Simulation summary

[LDA] CoCuAl₃ [P3m1]: volume of the unit cell = 67.46 Å³, number of formula units Z = 1, volume per atom = 13.49 Å³